DFT results

When VInO4-III is calculated with HSE06, the unit cell volume (Z = 4) is 326.9 Å³.
We ran r²SCAN on HgV4C2 in P-3m1 and found that its unit cell volume (14 atoms) is 170.5 Å³.
We ran r2SCAN+rVV10 on D03 Ni3Sb and found that its unit cell volume (16 atoms) is 199.5 Å³ and its volume per atom is 12.47 Å³.
When HfCu2In in Fm-3m is calculated with LDA, the unit cell volume (Z = 4) is 242.8 Å³.
When GaZr2N in R-3m is calculated with MS1, the unit cell volume (hexagonal axes) is 192.5 Å³, the number of atoms in the cell is 12 and the volume per atom is 16.05 Å³.
We ran HSE06 on NiCu2Pt6WMo2 in Amm2 and found that its unit cell volume is 339.8 Å³, its number of atoms in the cell is 24 and its volume per atom is 14.16 Å³.
We ran r²SCAN on Au5Mo in P-62m and found that its unit cell volume is 103.2 Å³ and its number of atoms in the cell is 6.
We ran r2SCAN+rVV10 on BiHgK in P4/nmm and found that its unit cell volume (6 atoms) is 200.5 Å³.
We ran r2SCAN+D3(BJ) on Mg5TeSe4 in Immm and found that its unit cell volume is 424.3 Å³ and its number of formula units Z is 2.
When kesterite ZnAg2GeSe4 is calculated with PET-OMAD-S (machine-learned potential), the unit cell volume is 386.8 Å³, the number of atoms in the cell is 16 and the volume per atom is 24.18 Å³.
We ran MACE-MPA-0 (machine-learned potential) on NiPd2PtSi4 in Pm and found that its unit cell volume (Z = 1) is 113.9 Å³ and its volume per atom is 14.24 Å³.
When InLuTeSe in Cm is calculated with PBEsol, the unit cell volume (24 atoms) is 703.4 Å³ and the volume per atom is 29.31 Å³.
When In2GaAlO6 in R-3 is calculated with SevenNet-0+D3(BJ) (machine-learned potential), the unit cell volume (hexagonal axes) is 321.4 Å³ and the number of atoms in the cell is 30.
When Pt5Pd5Ta2 in C2/m is calculated with r²SCAN, the unit cell volume is 367.7 Å³ and the number of formula units Z is 2.
We ran PBEsol on Hf2ScLaO7 in C2 and found that its unit cell volume (Z = 2) is 341.4 Å³.
We ran r²SCAN on AuKTe in P-6m2 and found that its unit cell volume is 94.92 Å³ and its number of formula units Z is 1.
We ran r²SCAN on Sn4In7Ba3 in C2/m and found that its unit cell volume (28 atoms) is 871.9 Å³.
When Sn3Pd12As in P4/mmm is calculated with r²SCAN, the unit cell volume (Z = 1) is 252.6 Å³.
We ran PBEsol on CuIr2Hf in P4/mmm and found that its unit cell volume is 58.40 Å³ and its number of atoms in the cell is 4.
We ran RPBE on γ-CuTi-type AgTi and found that its unit cell volume (Z = 2) is 72.44 Å³.
When MoW in P21/m is calculated with r2SCAN+SOC, the unit cell volume is 63.16 Å³ and the number of formula units Z is 2.
We ran MS-PBEl on Mg7CdSi4 in P-43m and found that its unit cell volume is 258.5 Å³ and its number of formula units Z is 1.
We ran PBE on zinc-blende GaAs in F-43m and found that its unit cell volume (8 atoms) is 190.0 Å³.
When PdCl2 in P42/mnm is calculated with r2SCAN+rVV10, the unit cell volume (6 atoms) is 147.4 Å³.
When GaN is calculated with r2SCAN+rVV10, the unit cell volume (4 atoms) is 45.20 Å³.
We ran r²SCAN on perovskite MgKF3 in Pm-3m and found that its unit cell volume (5 atoms) is 62.60 Å³ and its volume per atom is 12.52 Å³.
When PtLiH2 in P4/mmm is calculated with r²SCAN, the unit cell volume (Z = 1) is 35.16 Å³ and the volume per atom is 8.790 Å³.
We ran PBEsol on LaLiTe2 in R-3m and found that its unit cell volume (hexagonal axes, Z = 3) is 363.6 Å³ and its volume per atom is 30.30 Å³.
We ran SOGGA on Zr2Nb in P6/mmm and found that its unit cell volume (3 atoms) is 60.42 Å³.
When IrNbTa2 in Fm-3m is calculated with r²SCAN, the unit cell volume (16 atoms) is 266.7 Å³.
We ran r2SCAN+D3(BJ) on In2Mg2S2Se3 in P-3m1 and found that its unit cell volume (Z = 1) is 218.0 Å³ and its volume per atom is 24.23 Å³.
We ran r²SCAN on Pt12Si5 in I4/m and found that its unit cell volume is 501.8 Å³ and its number of formula units Z is 2.